Computed values

Y8CoZn2 [C2/m]
functional: r2SCAN meta-GGA
nearest-neighbour bond length d(Y–Zn): 2.84 Å
nearest-neighbour bond length d(Y–Co): 2.91 Å

MnGaAlSe4 [I-4]
functional: r2SCAN+rVV10 and HSE06
largest longitudinal piezoelectric stress constant: 0.12 C/m2
maximum longitudinal piezoelectric strain coefficient: 2.1 pC/N
max. shear d coefficient: 6.1 pC/N
hydrostatic d coefficient magnitude: 0.0 pC/N
piezoelectric voltage constant g33 maximized over crystal orientation: 28.9 mV m/N
maximum thickness-mode electromechanical coupling coefficient k_t²: 0.2 %